r2SCAN meta-GGA run on Y2Ir2Ga (space group C2/c) finished: interband ε2 (3 eV) = 14, interband ε2 (5 eV) = 7.2
r2SCAN meta-GGA run on A15 Nb₃Pt finished: permittivity at 633 nm (ε1) = -4.5, permittivity at 633 nm (ε2) = 35
r2SCAN meta-GGA run on LiNb3O8 (space group Cm) finished: field gradient Vzz (Li) = -0.047 ×10²¹ V/m², field gradient's asymmetry (Li) = 0.86, quadrupole coupling size (Li) = 0.046 MHz, highest NQR line (Li) = 0.026 MHz
DFT-LDA run on C₁₀H₁₀I₂N₂Pd (space group C2/m, #12) (remark: doubtful: it includes the strain energy of another functional's geometry) finished: formation energy = -0.12 eV per atom
r2SCAN meta-GGA run on Ba₂AgSbO₆ (space group I4/m, #87), at 300 kelvin finished: frequency below which heat is carried in 100 nm grains (50%) = 73 cm-1, frequency below which heat is carried in 100 nm grains (90%) = 191 cm-1
PET-OMAD-S (machine-learned potential) run on B₇As₃Bi₄ (space group R3m, #160) finished: volume = 17.3 Å³ per atom
r2SCAN+rVV10 run on SrCa₂Te₃ (space group Immm, #71), at 300 kelvin finished: frequency below which heat is carried (50%) = 47 cm-1, frequency below which heat is carried (90%) = 92 cm-1
r2SCAN+U run on SrFe₂(PO₄)₂ (space group P2₁/c, #14) finished: net magnetic moment = 0.00 μB per atom
r2SCAN+rVV10 run on RbKTeSe₄ (space group Cm, #8) finished: electron density of states mass = 1.5 m_e, effective density of conduction states at 300 K = 4.8e+19 per cm³, distance to the next conduction band = 0.64 eV, hole mass = 0.62 m_e, hole density of states mass = 0.84 m_e, effective density of valence states at 300 K = 1.9e+19 per cm³
r2SCAN+rVV10 run on Ag₂HgGeTe₂Se₂ (space group C2, #5) finished: field gradient's asymmetry (Te) = 1, field gradient Vzz (Se) = 28.6 ×10²¹ V/m², field gradient's asymmetry (Se) = 0.50
HSE06 + SOC run on AgAuF6 (space group R-3), holes finished: Seebeck coefficient at 600 K (doping 1e+18 per cm³) = 783 μV/K, Seebeck coefficient at 600 K (doping 1e+19 per cm³) = 584 μV/K, Seebeck coefficient at 600 K (doping 1e+20 per cm³) = 386 μV/K, Seebeck coefficient at 600 K (doping 1e+21 per cm³) = 190 μV/K
r2SCAN meta-GGA run on Li2MgBr4 (space group Cmmm) finished: rms displacement along one axis at 0 K (Li) = 0.114 Å, rms displacement along one axis at 0 K (Mg) = 0.063 Å, rms displacement along one axis at 0 K (Br) = 0.050 Å
r2SCAN meta-GGA run on BaCa3Si10O6N12 (space group P1) finished: formation energy = -1.99 eV per atom
r2SCAN+rVV10 run on BaAg₂S₂ (space group P3̄m1, #164) finished: shear modulus = 19 GPa, Young's modulus = 52 GPa
r2SCAN shifted to the HSE06 gap run on BaCu₂S₂ (space group P3̄m1, #164) finished: calculated onset above band gap = 0.24 eV, onset of direct absorption at 10 per μm = 2.63 eV, direct absorption at 589 nm = 1.1 per μm, efficiency of an ideal solar cell 0.5 μm thick by direct absorption = 18.6 %
r2SCAN+rVV10 run on Y5Sb3S (space group P63/mcm) finished: log moment slope with log volume = 1.37, hydrostatic bulk modulus = 77.6 GPa
r2SCAN+U run on MnMoF₅ (space group C2/c, #15) (remark: elastically unstable) finished: density = 4.01 g/cm³
r2SCAN with HSE06 band edges run on Dy₂ZnS₄ (space group Pnma, #62), Al dopant on a Zn site, growth conditions giving the lowest defect formation energy (remark: further charges may be stable) finished: formation energy with Fermi level at valence band top (charge +1) = -2.38 eV, formation energy with Fermi level at valence band top (charge -1) = 4.37 eV
SevenNet-0 (machine-learned potential) run on FeCo₃Zn₄ (space group P4/mmm, #123), +3% biaxial (001) strain at constant perpendicular cell length finished: energy relative to the unstrained cell = 21.23 meV/atom, mean in-plane stress, positive in tension = 8.274 GPa
GGA-PBEsol run on CsKUBr₆ (space group F4̄3m, #216) finished: lattice constant a = 10.88 Å, density = 4.580 g/cm³, mean distance to the nearest neighbour = 2.991 Å
HSE06+D3(BJ) run on V₄O₉N (space group P1, #1), short dopant–dopant distance finished: calculated widest gap near the Fermi level = 2.796 eV, calculated gap between filled and empty levels = 2.796 eV, net spin moment of the cell = 2 μB, largest spin moment on one atom = 1.344 μB
r2SCAN with HSE06 band edges run on Sr₃GeO₅ (space group P4/ncc, #130), N dopant on an O site, Wyckoff site 16g, x = 0.16, y = 0.58, z = 0.4 finished: zero phonon line (electron capture at charge 0) = 3.15 eV, relaxation energy (electron capture at charge 0) = 1.02 eV, mean phonon energy (electron capture at charge 0) = 54 meV, lower bound on the Huang Rhys factor (electron capture at charge 0) = 19.1, emission peak if radiative (electron capture at charge 0) = 2.13 eV
r2SCAN meta-GGA run on ScZr₂Cu₃ (space group P4/mmm, #123) finished: volume = 17.2 Å³ per atom
HSE06 + SOC run on CaGaGe (space group P63/mmc), holes finished: Seebeck coefficient at 900 K (doping 1e+18 per cm³) = -43 μV/K, Seebeck coefficient at 900 K (doping 1e+19 per cm³) = -43 μV/K, Seebeck coefficient at 900 K (doping 1e+20 per cm³) = -42 μV/K, Seebeck coefficient at 900 K (doping 1e+21 per cm³) = -24 μV/K
r2SCAN meta-GGA run on amorphous Ge82Zn13Si5 oxide (remark: a learned potential made the glass) finished: static dielectric constant = 6.958
HSE06 hybrid DFT run on Nb₂Cr₃Mo (space group R3̄m, #166), -0.5% biaxial strain parallel to (0001) finished: lowest optical phonon at the zone centre (negative if imaginary) = 163.3 cm⁻¹
r2SCAN meta-GGA run on Sr₅AgGa₂ (space group I4/mcm, #140), (1 1 0) surface, Sr₂Ag₂-terminated, with 2 Sr beneath and, on the other side, terminated by 2 Sr, with Ga beneath finished: mean surface energy = 0.60 J/m², mean tensile surface stress averaged over directions = 0.3 N/m
RS-DDH run on monoclinic WO3 (space group P21/c), Lu substituting for W (site 2 of 2), 1 in 8 finished: calculated gap between filled and empty levels = 2.000 eV, net spin moment of the cell = 3 μB, largest spin moment on one atom = 0.751 μB
r2SCAN meta-GGA run on CaHfAsP (space group R3m) finished: formation energy = -1.40 eV per atom
r2SCAN+rVV10 shifted to the HSE06 gap run on C9H11AlO2Se (space group P-1) finished: refractive index at long wavelengths = 1.73, electronic permittivity = 3.01, refractive index at 589 nm = 1.77, birefringence at long wavelengths = 0.187, birefringence at 589 nm = 0.204, Abbe number = 27
r2SCAN+rVV10 run on La₄InSbN (space group Cmcm, #63) finished: plasma frequency = 1.83 eV, rms Fermi velocity = 2.33 ×10⁵ m/s, resistivity times mean free path = 37.4 ×10⁻¹⁶ Ω m², lowest plasma frequency = 1.59 eV, highest plasma frequency = 1.99 eV, resistivity times mean free path along best axis = 30.5 ×10⁻¹⁶ Ω m²
r2SCAN+D3(BJ) run on TiZrSeO₅ (space group Pm, #6) finished: calculated band gap = 0.00 eV